Simulation summary

1. BeB$_{6}$C [C2/m]: r2SCAN unit cell volume 225.3 Å³, number of formula units Z 4
2. WCr [Pm$\bar{3}$m]: PBE unit cell volume (Z = 1) 27.61 Å³
3. TiHfGe$_{4}$ [Amm2]: HISS+SOC unit cell volume (12 atoms) 199.3 Å³
4. Pt$_{5}$ScAs [P4/mmm]: r2SCAN unit cell volume (Z = 1) 113.8 Å³
5. Sn$_{5}$AuGe [P3m1]: r2SCAN unit cell volume 430.8 Å³, number of atoms in the cell 14
6. Pb$_{2}$KSe$_{2}$Br [I4/mmm]: optB86b-vdW unit cell volume 374.4 Å³, number of formula units Z 2
7. AgBr [F-43m]: GFN1-xTB (tight binding) unit cell volume (8 atoms) 253.0 Å³
8. TaHfCN [P$\bar{3}$m1]: r2SCAN unit cell volume 93.20 Å³, number of formula units Z 2